Calculated properties

Co₃RhS₆ (R3̄) by DFT (r2SCAN) → unit cell volume (hexagonal axes) 465.9 Å³, number of atoms in the cell 30
YFeNiGeSi (Imm2) by DFT (r2SCAN) → unit cell volume (10 atoms) 156.9 Å³
MgScAlO₄ (R3m) by SevenNet-l3i5 (machine-learned potential) → unit cell volume (hexagonal axes) 232.1 Å³, number of formula units Z 3, volume per atom 11.05 Å³
Fe2MoO6 (R3m) by r2SCAN+U → unit cell volume (hexagonal axes) 740.9 Å³, number of formula units Z 6
Cd4S3Se (P3m1) by DFT-PBEsol → unit cell volume 205.5 Å³, number of formula units Z 1, volume per atom 25.69 Å³
TaV₂Mn₃Sn₂ (Amm2) by DFT-PBEsol → unit cell volume 234.2 Å³, number of atoms in the cell 16
Gd₃ZnGe₂ (Pnma) by PBE+U → unit cell volume 580.6 Å³, number of formula units Z 4
Sc₄In₂YN₇ (R3m) by r2SCAN+D3(BJ)-ATM → unit cell volume (hexagonal axes, Z = 3) 508.2 Å³, volume per atom 12.10 Å³
α-Na₂B₄O₇ (P1̄) by B3LYP → unit cell volume 611.0 Å³, number of atoms in the cell 52
ErAgSe2 (P212121) by DFT (r2SCAN) → unit cell volume 389.3 Å³, number of atoms in the cell 16
RbPuSnI₆ (P312) by r2SCAN+U → unit cell volume 451.4 Å³, number of formula units Z 1
cubic GeTe by DFT (r2SCAN) → unit cell volume 212.7 Å³, number of atoms in the cell 8, volume per atom 26.58 Å³